Computed values

Sb1 V2 (I4/mmm) by r²SCAN => elongation ratio of the Wulff shape 1, flatness of the Wulff polyhedron 2.39, area fraction of the dominant facet family in the Wulff shape 53 %, average surface energy of the equilibrium crystal shape 1.07 J/m2, energy of formation of a 5 nm nanocrystal -0.097 eV atom⁻¹, Wulff shape sphericity Ψ 0.80
Cu2HgSiTe3Se (Cm) by r2SCAN+rVV10 => elongation ratio of the Wulff shape 1.04, flatness of the Wulff polyhedron 1.131, area fraction of the dominant facet family in the Wulff shape 29 %
Cu1 Mn1 Zr4 (P4/mcc) by r²SCAN => elongation ratio of the Wulff shape 1.02, flatness of the Wulff polyhedron 1
Mg2 O9 V4 (C2/c) by r²SCAN => elongation ratio of the Wulff shape 1.01, flatness of the Wulff polyhedron 1.04, average surface energy of the equilibrium crystal shape 1.27 J/m2, energy of formation of a 5 nm nanocrystal -2.640 eV atom⁻¹, Wulff shape sphericity Ψ 0.94
Ag1 In1 Pt2 (P4/mmm) by r²SCAN => elongation ratio of the Wulff shape 1.02, flatness of the Wulff polyhedron 1, area fraction of the dominant facet family in the Wulff shape 50 %, average surface energy of the equilibrium crystal shape 1.318 J/m2, energy of formation of a 5 nm nanocrystal -0.192 eV atom⁻¹, Wulff shape sphericity Ψ 0.95
B1 Ni1 Ta1 (Cmcm) by r²SCAN => elongation ratio of the Wulff shape 1, flatness of the Wulff polyhedron 1.03, area fraction of the dominant facet family in the Wulff shape 40 %, average surface energy of the equilibrium crystal shape 3.03 J/m2, energy of formation of a 5 nm nanocrystal -0.375 eV atom⁻¹, Wulff shape sphericity Ψ 0.94
stannite-type Cu2CdGeTe4 by r2SCAN+rVV10 => elongation ratio of the Wulff shape 1, flatness of the Wulff polyhedron 1.14, average surface energy of the equilibrium crystal shape 0.51 J/m2, energy of formation of a 5 nm nanocrystal -0.086 eV atom⁻¹, Wulff shape sphericity Ψ 0.95, A({001})/A_total from the Wulff construction 13.1 %
orthorhombic distrontium silicide (Pnma) by r2SCAN+rVV10 => elongation ratio of the Wulff shape 1.03, flatness of the Wulff polyhedron 1.06, area fraction of the dominant facet family in the Wulff shape 19 %, average surface energy of the equilibrium crystal shape 0.759 J/m2, energy of formation of a 5 nm nanocrystal -0.283 eV atom⁻¹, Wulff shape sphericity Ψ 0.95
stannite Cu2HgGeTe4 by r2SCAN+rVV10 => elongation ratio of the Wulff shape 1, flatness of the Wulff polyhedron 1.09, area fraction of the dominant facet family in the Wulff shape 24 %, average surface energy of the equilibrium crystal shape 0.49 J/m2, energy of formation of a 5 nm nanocrystal -0.017 eV atom⁻¹, Wulff shape sphericity Ψ 0.97
In1 O2 V1 (C2/m) by r²SCAN => elongation ratio of the Wulff shape 1.13, flatness of the Wulff polyhedron 1.53, area fraction of the dominant facet family in the Wulff shape 27 %, average surface energy of the equilibrium crystal shape 0.66 J/m2, energy of formation of a 5 nm nanocrystal -1.923 eV atom⁻¹, Wulff shape sphericity Ψ 0.89
MgHgZn2Se4 (I-42m) by r2SCAN+rVV10 => elongation ratio of the Wulff shape 1, flatness of the Wulff polyhedron 1.002, area fraction of the dominant facet family in the Wulff shape 67 %, average surface energy of the equilibrium crystal shape 0.50 J/m2, energy of formation of a 5 nm nanocrystal -0.715 eV atom⁻¹, Wulff shape sphericity Ψ 0.91